Computed values

Q: What does r2SCAN meta-GGA give for Ti5C4O in No. 166?
A: The ρ(300 K) is 74.0 μΩ·cm.